{"formula": "Nb4SrO6", "sg": "P4/mmm", "xc": "DFT (r2SCAN)", "states at the Fermi level [per eV per atom]": 0.21}